Computed values

tetragonal CsTlSe (P4/nmm) by r2SCAN -> unit-cell volume 233.7 Å³, number of atoms in the cell 6
tetragonal Th4Co3Sb8 (P-42m) by r2SCAN+rVV10 -> unit-cell volume 368.1 Å³, number of formula units Z 1
cubic Mn3Pb (Fm-3m) by r2SCAN (remark: not the ground state) -> unit-cell volume 284.5 Å³, number of formula units Z 4
monoclinic trititanic acid (C2/m) by B3LYP -> unit-cell volume (Z = 4) 580.8 Å³
orthorhombic Hf2ZrNi4Ge2Si2 (Immm) by r2SCAN -> unit-cell volume 314.9 Å³, number of atoms in the cell 22, volume per atom 14.31 Å³
hexagonal Ho2(BF4)3F3 (P63/mmc) by HSE06 -> unit-cell volume (Z = 2) 819.6 Å³
tetragonal lanthanum mononitride (I4mm) by r2SCAN -> unit-cell volume (Z = 2) 75.20 Å³, volume per atom 18.80 Å³
triclinic Zn3Cd2S4Se (P1) by Stillinger-Weber (force field) -> unit-cell volume 224.2 Å³, number of formula units Z 1